DFT results

Task: estimate the DFT-PBEsol result for CsK3Ac4Cl16 (space group R-3m).
Answer: unit cell volume (hexagonal axes) 2235 Å³ and number of formula units Z 3

Q: What does MS-B86bl give for cubic ZrNi4Cu (space group F-43m, cubic)?
A: The unit cell volume is 296.1 Å³ and the number of atoms in the cell is 24.

Q: What does DFT-r2SCAN give for orthorhombic AlMo3N5 (space group Pca2_1, orthorhombic)?
A: The unit cell volume (Z = 4) is 364.7 Å³ and the volume per atom is 10.13 Å³.

Task: estimate the DFT-HSE06 result for orthorhombic W3Nb3Pt2 (space group Pmm2, orthorhombic).
Answer: unit cell volume (Z = 1) 130.4 Å³ and volume per atom 16.30 Å³

Q: What does r2SCAN+U give for rhombohedral bismuth nickel manganese oxide (Bi2NiMnO6) (space group R3, rhombohedral)?
A: The unit cell volume (hexagonal axes, Z = 3) is 355.2 Å³.

Task: estimate the r2SCAN+rVV10 result for HgCd2Cl6 (space group R-3m).
Answer: unit cell volume (hexagonal axes) 1345 Å³, number of atoms in the cell 54 and volume per atom 24.91 Å³

Q: What does PET-OMat-S (machine-learned potential) give for tetragonal Mg2ZnY2Mn (space group I4mm, tetragonal)?
A: The unit cell volume (Z = 4) is 538.5 Å³.

Task: estimate the r2SCAN+rVV10 result for monoclinic Y6P3Te2S (space group C2/m, monoclinic).
Answer: unit cell volume 587.3 Å³ and number of atoms in the cell 24